PBEsol+DMFT gives Fe3CoSn4 intermetallic (Im-3m, cubic) (remark: not the ground state) a γ of 70.304 mJ/(mol K²).
PBEsol+DMFT predicts that Ti2CSi (P63/mmc, hexagonal) has a γ of 4.500 mJ/(mol K²).
r2SCAN+rVV10 predicts that Pb2Se5 (P1) has a phonon entropy Sph(50 K) of 78.4 J/(mol K), a phonon entropy Sph(100 K) of 163.8 J/(mol K), a phonon entropy Sph(200 K) of 272.3 J/(mol K), a phonon entropy Sph(298 K) of 338.8 J/(mol K), a phonon entropy Sph(600 K) of 459.2 J/(mol K) and a phonon entropy Sph(1000 K) of 548.1 J/(mol K).
r2SCAN+rVV10 gives lanthanum yttrium carbide (LaYC) (Pmmn, orthorhombic) an energy above the ground-state hull of 31 meV/atom, an E_coh per atom of 5.72 eV/atom, an electronic density of states at the Fermi level N(EF) of 0.73 per eV per atom, a band value of the electronic specific heat coefficient of 5.16 mJ/(mol K²) and a crystal density of 5.22 g/cm^3.
DFT-r2SCAN predicts that EuSnSbO6 (P312, trigonal) has a phonon entropy Sph(50 K) of 13.5 J/(mol K), a phonon entropy Sph(100 K) of 45.9 J/(mol K), a phonon entropy Sph(200 K) of 115.2 J/(mol K), a phonon entropy Sph(298 K) of 176.4 J/(mol K), a phonon entropy Sph(600 K) of 310.5 J/(mol K) and a phonon entropy Sph(1000 K) of 419.4 J/(mol K).
PBEsol+DMFT predicts that LaScRhSi2 (I-4m2) has a γ of 6.985 mJ/(mol K²).
r2SCAN+U predicts that iron oxyfluoride (FeOF) (P42/m, tetragonal) has a phonon entropy Sph(50 K) of 2.1 J/(mol K), a phonon entropy Sph(100 K) of 11.4 J/(mol K), a phonon entropy Sph(200 K) of 36.0 J/(mol K), a phonon entropy Sph(298 K) of 57.6 J/(mol K), a phonon entropy Sph(600 K) of 103.5 J/(mol K) and a phonon entropy Sph(1000 K) of 140.1 J/(mol K).
PBEsol+DMFT gives barium cobalt germanide (BaCo2Ge) (P63/mmc, hexagonal) (at 6 GPa) a γ of 16.484 mJ/(mol K²).
PBEsol+DMFT gives CoAu2CuSn2 intermetallic (Immm, orthorhombic) (+0.75% uniaxial strain along [100]) (remark: not the ground state) a γ of 17.724 mJ/(mol K²).
r2SCAN+rVV10, quasi-harmonic to first order, at constant pressure, with the electrons' part, if any predicts that AgScTe2 (P-3m1) has a heat capacity at constant pressure at room temperature (r2SCAN) of 100.4 J/(mol K).
DFT-r2SCAN gives Sc5Pd4Al intermetallic (P4/mmm, tetragonal) an energy above the ground-state hull of 11 meV/atom, an E_coh per atom of 4.84 eV/atom, an electronic density of states at the Fermi level N(EF) of 0.61 per eV per atom, a band value of the electronic specific heat coefficient of 14.4 mJ/(mol K²) and a crystal density of 6.18 g/cm^3.
r2SCAN+rVV10 predicts that LiC5H3O4N2·H2O (P1) has a CV,m at 50 K of 36 J/(mol K), a CV,m at 100 K of 81 J/(mol K), a CV,m at 200 K of 146 J/(mol K), a CV,m at 298 K of 200 J/(mol K), a CV,m at 600 K of 304 J/(mol K) and a CV,m at 1000 K of 367 J/(mol K).
DFT-r2SCAN gives calcium nickel gallium arsenide (Ca2Ni4GaAs3) (P-4m2, tetragonal) an energy above the ground-state hull of 26 meV/atom, an E_coh per atom of 4.12 eV/atom, an electronic density of states at the Fermi level N(EF) of 0.60 per eV per atom, a band value of the electronic specific heat coefficient of 14.1 mJ/(mol K²) and a crystal density of 6.34 g/cm^3.
DFT-r2SCAN predicts that PaNp2S6 (Immm) has an energy above the ground-state hull of 0.0 meV/atom, an E_coh per atom of 5.60 eV/atom, an electronic density of states at the Fermi level N(EF) of 0.47 per eV per atom, a band value of the electronic specific heat coefficient of 10.08 mJ/(mol K²), a crystal density of 7.16 g/cm^3 and an E_form (SOC) of -1.920 eV/atom.
r2SCAN+rVV10 predicts that InTeS2 (R-3m, rhombohedral) has an energy above the ground-state hull of 86 meV/atom, an E_coh per atom of 3.22 eV/atom, an electronic density of states at the Fermi level N(EF) of 0.33 per eV per atom, a band value of the electronic specific heat coefficient of 3.12 mJ/(mol K²), a crystal density of 5.06 g/cm^3 and an E_form (SOC) of -0.401 eV/atom.
DFT-r2SCAN gives Ti4MnRh3 intermetallic (P4/mmm, tetragonal) an energy above the ground-state hull of 28 meV/atom, an E_coh per atom of 5.46 eV/atom, an electronic density of states at the Fermi level N(EF) of 0.84 per eV per atom, a band value of the electronic specific heat coefficient of 15.84 mJ/(mol K²) and a crystal density of 8.09 g/cm^3.
PBEsol+DMFT gives PdCuAsSe (P4/nmm, tetragonal) a γ of 2.724 mJ/(mol K²).
r2SCAN+rVV10 predicts that magnesium indium fluoride (Mg3In2F8) (C2/m, monoclinic) has a phonon entropy Sph(50 K) of 43 J/(mol K), a phonon entropy Sph(100 K) of 108 J/(mol K), a phonon entropy Sph(200 K) of 234 J/(mol K), a phonon entropy Sph(298 K) of 335 J/(mol K), a phonon entropy Sph(600 K) of 542 J/(mol K) and a phonon entropy Sph(1000 K) of 703 J/(mol K).
DFT-r2SCAN gives Sr2CaO3 (P-3m1) a phonon entropy Sph(50 K) of 7.8 J/(mol K), a phonon entropy Sph(100 K) of 36.6 J/(mol K), a phonon entropy Sph(200 K) of 100.2 J/(mol K), a phonon entropy Sph(298 K) of 150.0 J/(mol K), a phonon entropy Sph(600 K) of 247.8 J/(mol K) and a phonon entropy Sph(1000 K) of 322.2 J/(mol K).
DFT-r2SCAN predicts that Ba2CuGa7 intermetallic (P-4m2, tetragonal) has an energy above the ground-state hull of 28 meV/atom, an E_coh per atom of 3.23 eV/atom, an electronic density of states at the Fermi level N(EF) of 0.27 per eV per atom, a band value of the electronic specific heat coefficient of 6.5 mJ/(mol K²) and a crystal density of 6.29 g/cm^3.
DFT-r2SCAN gives YMgZn17 intermetallic (R3m, rhombohedral) an energy above the ground-state hull of 22 meV/atom, an E_coh per atom of 1.78 eV/atom, an electronic density of states at the Fermi level N(EF) of 0.22 per eV per atom, a band value of the electronic specific heat coefficient of 9.9 mJ/(mol K²) and a crystal density of 6.97 g/cm^3.
DFT-r2SCAN predicts that Mg4Cu3Ag intermetallic (P4/mmm, tetragonal) has an energy above the ground-state hull of 49 meV/atom, an E_coh per atom of 2.76 eV/atom, an electronic density of states at the Fermi level N(EF) of 0.29 per eV per atom, a band value of the electronic specific heat coefficient of 5.44 mJ/(mol K²) and a crystal density of 5.16 g/cm^3.
r2SCAN+rVV10 predicts that La6CN2 (C2/m, monoclinic) has an energy above the ground-state hull of 11 meV/atom, an E_coh per atom of 5.52 eV/atom, an electronic density of states at the Fermi level N(EF) of 0.53 per eV per atom, a band value of the electronic specific heat coefficient of 11.34 mJ/(mol K²) and a crystal density of 6.10 g/cm^3.
DFT-r2SCAN gives YCu5Au7 (Imm2) an energy above the ground-state hull of 6 meV/atom, an E_coh per atom of 3.92 eV/atom, an electronic density of states at the Fermi level N(EF) of 0.30 per eV per atom, a band value of the electronic specific heat coefficient of 9.4 mJ/(mol K²), a crystal density of 14.14 g/cm^3 and an E_form (SOC) of -0.272 eV/atom.
DFT-r2SCAN gives Zr3MnIr2 intermetallic (P4/mmm, tetragonal) an energy above the ground-state hull of 119 meV/atom, an E_coh per atom of 6.38 eV/atom, an electronic density of states at the Fermi level N(EF) of 0.60 per eV per atom, a band value of the electronic specific heat coefficient of 8.46 mJ/(mol K²), a crystal density of 10.88 g/cm^3 and an E_form (SOC) of -0.612 eV/atom.
DFT-r2SCAN gives In-substituted Cu3Sn (5 of 10 Sn sites) a volume change vs. the unreacted elements of -9.07 %, a formation enthalpy ΔHf of -0.00688 eV/atom and an energy above competing phases of 0.022 eV/atom.
DFT-r2SCAN predicts that copper titanium telluride (Cu4TiTe4) (I-42m, tetragonal) has a phonon entropy Sph(50 K) of 51.3 J/(mol K), a phonon entropy Sph(100 K) of 138.6 J/(mol K), a phonon entropy Sph(200 K) of 268.2 J/(mol K), a phonon entropy Sph(298 K) of 351.9 J/(mol K), a phonon entropy Sph(600 K) of 504.9 J/(mol K) and a phonon entropy Sph(1000 K) of 619.2 J/(mol K).
first-order quasi-harmonic phonons in HSE06 (with r2SCAN's k-mesh correction) predicts that anatase-type zirconia (ZrO2) has a HSE06 direction-averaged linear CTE at room temperature of 2.1 ppm/°C, an average linear CTE (300–1000 K, HSE06) of 3.1 ppm/°C, a HSE06 Grüneisen parameter γ at room temperature of 0.52, an isochoric temperature derivative of pressure at room temperature from the HSE06 hybrid functional of 1.15 MPa/K, a Reuss bound on the bulk modulus at room temperature calculated with the HSE06 hybrid functional of 185.7 GPa and a specific heat at constant pressure at room temperature calculated with HSE06 of 57.0 J/(mol K). As measured, ZrO2 (monoclinic, P21/c) has a linear thermal expansion coefficient of 7.56 10⁻⁶/K. As measured, ZrO2 (phase not stated) has a bulk modulus of 212 GPa and a heat capacity of 56.4 J/(mol K) (298 K).
r2SCAN+rVV10 predicts that calcium lanthanum sulfide (CaLa5S6) (C2/m, monoclinic) has an energy above the ground-state hull of 26 meV/atom, an E_coh per atom of 5.93 eV/atom, an electronic density of states at the Fermi level N(EF) of 0.44 per eV per atom, a band value of the electronic specific heat coefficient of 12.4 mJ/(mol K²) and a crystal density of 5.16 g/cm^3.
r2SCAN+U predicts that SrFe3(P2O7)2 (P21/c, monoclinic) has a CV,m at 50 K of 53 J/(mol K), a CV,m at 100 K of 152 J/(mol K), a CV,m at 200 K of 286 J/(mol K), a CV,m at 298 K of 363 J/(mol K), a CV,m at 600 K of 475 J/(mol K) and a CV,m at 1000 K of 519 J/(mol K).
DFT-r2SCAN gives HfZr2Ir3 (Immm) an energy above the ground-state hull of 0.0 meV/atom, an E_coh per atom of 7.53 eV/atom, an electronic density of states at the Fermi level N(EF) of 0.30 per eV per atom, a band value of the electronic specific heat coefficient of 4.26 mJ/(mol K²), a crystal density of 14.34 g/cm^3 and an E_form (SOC) of -1.006 eV/atom.
DFT-r2SCAN predicts that calcium yttrium iridium oxide (Ca2YIrO6) (P21/c, monoclinic) has an energy above the ground-state hull of 43 meV/atom, an E_coh per atom of 5.84 eV/atom, an electronic density of states at the Fermi level N(EF) of 0.28 per eV per atom, a band value of the electronic specific heat coefficient of 6.7 mJ/(mol K²), a crystal density of 5.94 g/cm^3 and an E_form (SOC) of -2.614 eV/atom.